We ran r2SCAN on Y3Mg3Rh2Au (P-62m, No. 189) and found that its Y 4d partial density of states at the Fermi level per eV per Y atom is 0.85, its Rh 4d partial density of states at the Fermi level per eV per Rh atom is 0.28 and its Au 5d partial density of states at the Fermi level per eV per Au atom is 0.057.
When Ca6SiBi2 (P-62m, No. 189) is calculated with r2SCAN+rVV10, the Ca 3d partial density of states at the Fermi level per eV per Ca atom is 0.59, the Si 3p partial density of states at the Fermi level per eV per Si atom is 0.086, the Bi 6s partial density of states at the Fermi level per eV per Bi atom is 0.013 and the Bi 6p partial density of states at the Fermi level per eV per Bi atom is 0.088.